DFT results

HSE06 run on BaCrCuAs2 (#119) finished: calculated band gap in one spin channel = 1.31 eV
HSE06 run on AgPbMn2Cl8 (#2) finished: calculated band gap in one spin channel = 4.72 eV
HSE06 run on Na3LuF7 (#8) finished: calculated band gap in one spin channel = 8.87 eV
HSE06 run on AgCu3F6 (#12) finished: calculated band gap in one spin channel = 2.39 eV
HSE06 run on PuMg2CrH8 (#164) finished: calculated band gap in one spin channel = 2.86 eV
HSE06 run on YAm4N5 (#87) finished: calculated band gap in one spin channel = 1.87 eV
HSE06 run on LaAg2TeO6 (#14) finished: calculated band gap in one spin channel = 3.25 eV
HSE06 run on Ag3TcI2Cl6 (C2/m) finished: calculated band gap in one spin channel = 1.79 eV